First-principles data

Task: estimate the a model fitted to full electron-phonon transport (PBEsol, on bands fitted to HSE06's, with spin-orbit coupling) result for CaPtO3 (Cmcm) (remark: not converged).
Answer: maximum p-type power factor (direction-averaged, from a model fitted to full matrix elements) 7.3 μW/(cm K²)